Calculated properties

According to r2SCAN meta-GGA, Sr2NiZn3 in Pmm2 has a g(EF) of 0.56 per eV per atom.
At the r2SCAN meta-GGA level, BaCa2Mg2Ga2 in R-3m shows a g(EF) of 0.36 per eV per atom.
At the N12 level, ZnMoCl6 in R-3 (remark: doubtful: it includes the strain energy of another functional's geometry) shows an enthalpy of formation of -0.8 eV/atom.
According to r2SCAN meta-GGA, a Pt_Ni center in η-carbide-type Ti4Ni2O (substitution level 1/8) has a N(E) within ~0.4 eV of EF of 0.800 states/eV per atom, a spin polarization P close to the Fermi level of 15.03 %, a net magnetic moment of the simulation cell (spin only) of 7.142 μ_B and a maximum spin magnetic moment on a single atom of 0.393 μ_B.
At the r2SCAN meta-GGA level, Co2IrAl4 in I4/mmm shows an enthalpy of formation of -0.6 eV/atom.
According to r2SCAN meta-GGA, TlNpVO6 in C2 has a μ_Np of 0.81 μ_B.
At the r2SCAN meta-GGA level, ZrAgZn17 in R3m shows a principal component of the electric field gradient at the zirconium site of 2.54 ×10²¹ V/m², a quadrupole asymmetry parameter for zirconium of 0.00, an unsigned quadrupole coupling constant (QCC) of Zr of 10.8 MHz, a highest nuclear quadrupole resonance frequency of zirconium of 3.24 MHz, a principal component of the electric field gradient at the silver site of 4.13 ×10²¹ V/m² and a quadrupole asymmetry parameter for silver of 0.00.
At the r2SCAN meta-GGA level, La2PtSn2 in C2/m shows a bulk elastic modulus of 74 GPa.
At the r2SCAN+rVV10 level, K5As4 in P-1 (remark: the magnetic order is undecided) shows a magnetization M of 0.0 μB/atom.
At the HSE06 hybrid DFT level, Li2Ti12O25 in P1 shows an enthalpy of formation of -3.1 eV/atom.
According to r2SCAN meta-GGA, La4MgCo in F-43m (remark: metallic, and in good metals electrons carry most of the heat) has a B/G ratio of 3.50, a longitudinal elastic wave velocity (vl) of 3.04 km/s, a transverse wave speed cT of 1.38 km/s, a mean sound speed of 1.56 km/s, a Debye temperature (ΘD) of 150 K and a minimum lattice thermal conductivity κ_min of 0.34 W/(m·K).
At the r2SCAN meta-GGA level, Rb3ThF7 in Cm shows a hole eff. mass (b direction) of 36 m₀.